Computed values

compound & symmetry & functional & result \\
\hline
zirconia (ZrO2) & Pca2_1, orthorhombic & LDA & unit-cell volume (Z = 4) 131.4 Å³ \\
Nb2Mn3Ir & P6_3/mmc, hexagonal & r2SCAN & unit-cell volume 178.4 Å³; number of atoms in the cell 12 \\
ScTiRe4 & F-43m & r2SCAN+rVV10 & unit-cell volume (24 atoms) 396.5 Å³ \\
Li3Pm2TlSn & R3m, rhombohedral & r2SCAN & unit-cell volume (hexagonal axes, Z = 3) 475.6 Å³ \\
HoAl3 & P6_3/mmc, hexagonal & r2SCAN & unit-cell volume (8 atoms) 153.6 Å³; volume per atom 19.20 Å³ \\
cubic perovskite potassium niobate & - & PBEsol & unit-cell volume 63.02 Å³; number of atoms in the cell 5 \\
K4ZnCrSe4 & Cmme, orthorhombic & PBE & unit-cell volume 1225 Å³; number of formula units Z 4; volume per atom 30.62 Å³ \\
W2NiC2 & Pmm2 & r2SCAN & unit-cell volume 209.8 Å³; number of formula units Z 4 \\
InPN2 & P3m1, trigonal & MACE-MPA-0 (machine-learned potential) & unit-cell volume (Z = 1) 65.40 Å³ \\
Bi2GeS5 & P2_1/c, monoclinic & r2SCAN+rVV10 & unit-cell volume 1695 Å³; number of formula units Z 8; volume per atom 26.49 Å³ \\
PbO-type iron telluride & - & rev-vdW-DF2 & unit-cell volume (4 atoms) 84.64 Å³; volume per atom 21.16 Å³ \\
Cu2Co5Ni & P4/mmm & PET-OMat-S (machine-learned potential) & unit-cell volume 88.89 Å³; number of formula units Z 1; volume per atom 11.11 Å³ \\
ZnCd3Hg2O6 & Cm & r2SCAN & unit-cell volume (Z = 2) 343.3 Å³ \\
alpha-gallium & - & PET-OMAD-S (machine-learned potential) & unit-cell volume (8 atoms) 152.7 Å³; volume per atom 19.08 Å³ \\
Tl4Zr3Te8 & P4_132, cubic & r2SCAN+rVV10 & unit-cell volume 2042 Å³; number of atoms in the cell 60 \\
TiAu2 & P2/m, monoclinic & HSE06 & unit-cell volume (Z = 2) 103.7 Å³ \\
TmNiGe3 & Cmmm, orthorhombic & r2SCAN & unit-cell volume 348.8 Å³; number of formula units Z 4 \\
LaVO4 & P21/c & r2SCANh & unit-cell volume (24 atoms) 332.4 Å³ \\
Y10Ge5Sb & Amm2, orthorhombic & r2SCAN & unit-cell volume 818.9 Å³; number of atoms in the cell 32 \\
MgPt2Al2 & Pmmn, orthorhombic & PBEsol & unit-cell volume 165.0 Å³; number of atoms in the cell 10 \\
MnTaMoIr & P-43m, cubic & PET-OMat-S (machine-learned potential) & unit-cell volume 246.3 Å³; number of atoms in the cell 16 \\
barium zinc fluoride (BaZnF4) & Cmc2_1, orthorhombic & LAK & unit-cell volume (24 atoms) 361.0 Å³ \\
Pd2Al2O7 & C2/m, monoclinic & r2SCAN & unit-cell volume 534.6 Å³; number of formula units Z 4 \\
In5Sb3S3 & Pmm2, orthorhombic & PET-OMAD-S (machine-learned potential) & unit-cell volume (Z = 1) 359.8 Å³ \\